crystal; space group; theory; result
IrRh3Sr2; R-3m; r2SCAN; "rhodium 4d occupation number per atom 8.5; occupied Rh 4d band center relative to the Fermi level -1.99 eV; iridium 5d occupation number per atom 8.1; occupied Ir 5d band center relative to the Fermi level -2.33 eV"
YSeCl; Pmmn; r²SCAN+rVV10; "yttrium 4d occupation number per atom 1.7; selenium 4p occupation number per atom 4.7; Se 4p-band center vs. VBM (occupied states) -1.54 eV; chlorine 3p occupation number per atom 5.4; Cl 3p-band center vs. VBM (occupied states) -3.07 eV"
La3SnO; Cmmm; r²SCAN+rVV10; "tin 5p occupation number per atom 2.8; occupied Sn 5p band center relative to the Fermi level -1.97 eV; oxygen 2p occupation number per atom 4.7; occupied O 2p band center relative to the Fermi level -5.48 eV"
TiNa2Te3O12; C2/m; r2SCAN; "oxygen 2p occupation number per atom 5.0; O 2p-band center vs. VBM (occupied states) -2.45 eV"
Co2Cu4YCaSr4O14; C2/m; r²SCAN+U; "oxygen 2p occupation number per atom 5.2; occupied O 2p band center relative to the Fermi level -2.56 eV"
PdY3Se2; Fddd; r2SCAN; "yttrium 4d occupation number per atom 2.0; occupied Y 4d band center relative to the Fermi level -2.91 eV; palladium 4d occupation number per atom 9.2; occupied Pd 4d band center relative to the Fermi level -3.62 eV; selenium 4p occupation number per atom 4.7; occupied Se 4p band center relative to the Fermi level -4.64 eV"
C5H6N10O; P-1; r²SCAN+rVV10; "carbon 2p occupation number per atom 2.1; C 2p-band center vs. VBM (occupied states) -6.55 eV; hydrogen 1s occupation number per atom 0.5; H 1s-band center vs. VBM (occupied states) -7.68 eV; oxygen 2p occupation number per atom 3.8; O 2p-band center vs. VBM (occupied states) -6.03 eV"
C15H20O4; P21; r²SCAN+rVV10; "carbon 2p occupation number per atom 2.8; C 2p-band center vs. VBM (occupied states) -4.36 eV; hydrogen 1s occupation number per atom 0.7; H 1s-band center vs. VBM (occupied states) -4.61 eV; oxygen 2p occupation number per atom 4.6; O 2p-band center vs. VBM (occupied states) -3.44 eV"
HgCs2H2Br6; C2/m; r²SCAN+rVV10; "cesium 5p occupation number per atom 6.0; Cs 5p-band center vs. VBM (occupied states) -7.34 eV; mercury 5d occupation number per atom 10; Hg 5d-band center vs. VBM (occupied states) -5.88 eV; hydrogen 1s occupation number per atom 0.5; H 1s-band center vs. VBM (occupied states) -6.12 eV"
Ni9Hf2Y; R-3m; r2SCAN; "yttrium 4d occupation number per atom 2.3; occupied Y 4d band center relative to the Fermi level -2.75 eV; hafnium 5d occupation number per atom 3.1; occupied Hf 5d band center relative to the Fermi level -2.91 eV; nickel 3d occupation number per atom 8.8; occupied Ni 3d band center relative to the Fermi level -2.05 eV"
PtFe2Cr; P4/mmm; r2SCAN; "chromium 3d occupation number per atom 4.9; occupied Cr 3d band center relative to the Fermi level -2.76 eV; iron 3d occupation number per atom 6.7; occupied Fe 3d band center relative to the Fermi level -3.07 eV; platinum 5d occupation number per atom 9.0; occupied Pt 5d band center relative to the Fermi level -4.43 eV"
MoTlKCl6; P-31c; r²SCAN+U+rVV10; "potassium 3p occupation number per atom 6.0; K 3p-band center vs. VBM (occupied states) -11.91 eV; thallium 6s occupation number per atom 2.0; Tl 6s-band center vs. VBM (occupied states) -3.09 eV; thallium 6p occupation number per atom 0.7; molybdenum 4d occupation number per atom 4.4"